Calculations on trigonal Mg2 O4 Si1 (space group P-3m1) with r2SCAN meta-GGA yield a magnetic moment of 0.00 μB per formula unit.
With r2SCAN meta-GGA, we obtain for VFe2P (space group I4/mmm) a total spin moment of 0.00 μB/formula unit.
With HSE06 hybrid DFT, we obtain for TbInS2 (space group C2/m) (remark: another spin order may be lower) a magnetic moment of 6.0 μB/formula unit.
With PBE+U, we obtain for tetragonal K1 Mn2 Nb3 O10 (space group P4/mmm) (remark: another spin order may be lower) a magnetic moment of 10.00 μB per formula unit.
With GGA-PBE, we obtain for hexagonal As5 La3 V1 (space group P6₃/mcm) a magnetic moment per formula unit of 1.04 μB.
Calculations on zinc-blende MgSe (space group F-43m) with r2SCAN meta-GGA yield a total magnetic moment per formula unit of 0.00 μB.
With r2SCAN meta-GGA, we obtain for TiNiPd6Te (space group I4/mmm) (remark: the magnetic order is undecided) a total spin moment per formula unit of 1.36 μB.
Calculations on tetragonal Au10 Co1 Ni1 (space group I4/mmm) with r2SCAN meta-GGA (remark: not the ground state) yield a magnetic moment of 2.63 μB per formula unit.